wurtzite ZnO in #186 by r2SCAN + SOC (remark: The undoped crystal's own electrons and holes change the coefficient by 10 μV/K or more up to 10¹⁸ per cm³ at 900 K, and the second set's often at heavier doping and lower temperature too. Those values hang on the gap, and on giving electrons and holes the same relaxation time. r2SCAN usually makes a gap too narrow. HSE06 gives these bands a gap of 2.52 eV) → a-axis electrical conductivity per relaxation time σ/τ of the undoped material at 900 K 0.0046 ×10¹⁸ per Ω m s, intrinsic electrical conductivity in the c direction divided by the relaxation time at 900 K 0.0046 ×10¹⁸ per Ω m s
double perovskite Ba₂ScNbO₆, free holes by HSE06 + SOC → 300 K Seebeck coefficient when doped to 1e+18 carriers per cubic centimeter 739 μV/K, 300 K Seebeck coefficient when doped to 1e+19 carriers per cubic centimeter 541 μV/K, 300 K Seebeck coefficient when doped to 1e+20 carriers per cubic centimeter 344 μV/K, 300 K Seebeck coefficient when doped to 1e+21 carriers per cubic centimeter 160 μV/K
Sr₃Ir₄Ga₂ in #12, 193Ir Mössbauer parameters by DFT-r2SCAN → mean isomer shift δ with respect to metallic iridium 1.08 mm/s
Sr2IrAuC in P4/mmm by DFT-r2SCAN → shortest Ir–C distance 1.92 Å, shortest Sr–C distance 2.74 Å, shortest Sr–Au distance 3.35 Å
Cd₄Te₂SeS in #121 by DFT-r2SCAN (remark: signs depend on the cell's orientation) → NLO coefficient d14 39.7 pm/V
Sc₆FeTe₂ in #189 by DFT-r2SCAN → modulus of rigidity 42.3 GPa, elastic modulus 106 GPa, Poisson's ratio 0.25, mass density 4.86 g/cm³, bulk modulus of elasticity 69.9 GPa, universal anisotropy index A^U 0.36
In₂TeS₂ in #109, at T = 600 K by r2SCAN+rVV10 → 3rd-order/2nd-order force ratio in percent for thermal displacements with classical statistics 28, four-phonon scattering as a percentage of all scattering of heat-carrying phonons 31, percentage of lattice thermal conductivity from wave-like tunnelling 14
K2YNb6Cl18 in R-3 by r2SCAN shifted to the HSE06 gap → calculated excess of the optical onset over the energy gap 0.01 eV, direct absorption edge (α = 10 μm⁻¹) 0.94 eV, photovoltaic efficiency limit of a 0.5 μm film from direct optical transitions 15.1 %